Calculated properties

We ran DFT (PBEsol) on tetragonal Mn2FeSn (P4/mmm) and found that its c12 is 115.9 GPa, its c13 is 145.6 GPa, its c33 is 239.3 GPa, its c44 is 139.7 GPa, its largest on-site spin moment is 2.198 μB and its polycrystalline Poisson's ratio ν (Hill average) is 0.276. We ran r²SCAN with HSE06 band edges on an oxygen vacancy (VO) in monoclinic Ba2TiO4 (site 4e at 0.33 0.24 0.81) (remark: further charges may be stable) and found that its 0–0 transition energy for hole capture starting from charge state +1 is 3.43 eV, its relaxation energy for hole capture in charge state +1 is 1.93 eV, its avg. phonon energy (h⁺ capture at q = +1) is 29 meV, its lower limit of the Huang-Rhys parameter for hole capture at q = +1 is 65.9, its classical NMP hole-capture barrier (initial charge state +1) is 0.29 eV and its E_em (radiative h⁺ capture, initial charge +1) is 1.50 eV. We ran r²SCAN+rVV10 on orthorhombic Rb2P2S6 (Immm) and found that its bulk modulus B is 14 GPa. When the (0 1 1) surface of orthorhombic SrGa2Se4 (Cccm) (terminated by 2 Se over Ga) is calculated with r²SCAN+rVV10, the direction-averaged surface stress (tensile positive) is 0.7 N/m.